Calculated properties

crystal	space group	functional	Bader volume averaged over Ba sites [Å³]	Bader volume averaged over Ga sites [Å³]	Bader volume averaged over Bi sites [Å³]
Ba2GaBi4	I4/mmm	r2SCAN+rVV10	28.7	26.4	41.0